First-principles data

[r2SCAN+U] Sr18Co12O35 (P1, No. 1): density = 5.23 g/cm^3, energy above the convex hull of competing phases = 18 meV/atom
[r2SCAN+rVV10] MgBr2(0001) [P-3m1]/BiOI(001) [P4/nmm] junction: work of separation (WoS) = 0.171 J m⁻², shortest film–substrate distance = 3.81 Å, interfacial dipole = -0.0423 eV
[r2SCAN+U] Y2VO5 (P212121, No. 19): conduction-band effective mass = 6.00 m_0
[r2SCAN meta-GGA] Hf3IrAu2Al3 (P-62m): compression modulus = 162 GPa
[DFT (PBEsol)] ScHfAg (Pnma, No. 62), (100) slab, 9.5-Å-thick slab: calculated VBM–CBM gap = 0.0 eV
[r2SCAN meta-GGA] MgGa2O4 (magnesium gallium oxide) (R3m, No. 160): maximum thickness-shear electromechanical coupling coefficient k² = 1.0 %, largest thin-film piezoelectric coefficient e31,f = 0.38 C/m2, maximum piezoelectric energy-harvesting figure of merit (FOM) = 1.6 GPa
[r2SCAN meta-GGA] ScNi4Si2 (P42/mnm, No. 136): formation enthalpy = -0.7 eV/atom
[HSE06 hybrid DFT] Rb4P2S6·6H2O (P21/c, No. 14), (010) slab, top layer RbO, then SH2, from the bulk band edges: surface electron affinity χ = 1.0 eV